r2SCAN+rVV10 gives Ag2CuPO4 (P21/m) an atomic volume of 12.5 Å3/atom.

DFT-LDA gives Co₃IrNi₂ (P2/m) (remark: doubtful: it includes the strain energy of another functional's geometry) an E_f of 0.07 eV atom⁻¹.

r2SCAN meta-GGA predicts that MoNb₈W₂ (C2/m) has a worst-axis ρ0λ of 7.79 ×10⁻¹⁶ Ω m².

r2SCAN meta-GGA gives Ag₃F₈Pa (I4/mmm) an electron DOS effective mass of 34 m_0, an electron effective density of states (Nc) at 300 K of 4.9e+21 cm^-3, an energy separation to the next conduction band of 0.00 eV, an effective mass of holes of 12 m_0, a hole density-of-states effective mass of 11 m_0 and a valence-band effective DOS at 300 K of 8.8e+20 cm^-3.